First-principles data

potassium cobalt germanide (KCo<sub>2</sub>Ge<sub>2</sub>) (space group #139), double counting: fixed, bands: r2scan, kelvin: 600 by r²SCAN+DMFT at 600 K with a fixed double counting → proportion of states on the magnetic ions at the poorer edge of the DMFT band gap, defined as 0 if the gap is absent or set by a broad band 0.00 %